MgSc2O4 (Fd-3m); r²SCAN (remark: with most of the surface rearranged); surface energy weighted by Wulff facet area fractions: 1.41 J m-2; flatness of the crystal's equilibrium form: 1; elongation of the equilibrium crystal shape: 1; sphericity of the Wulff shape: 0.89; nanoparticle formation energy (size 5 nm): -3.419 eV per atom
Zr2CS (R-3m); r²SCAN; surface energy weighted by Wulff facet area fractions: 1.37 J m-2; relative area of the most exposed facet family in the Wulff construction: 84 %; flatness of the crystal's equilibrium form: 1.13; elongation of the equilibrium crystal shape: 1; sphericity of the Wulff shape: 0.84; nanoparticle formation energy (size 5 nm): -1.292 eV per atom
GdBi3O6 (C2/c); r²SCAN; surface energy weighted by Wulff facet area fractions: 0.30 J m-2; relative area of the most exposed facet family in the Wulff construction: 65 %; flatness of the crystal's equilibrium form: 1.04; elongation of the equilibrium crystal shape: 2.87; sphericity of the Wulff shape: 0.79; nanoparticle formation energy (size 5 nm): -1.842 eV per atom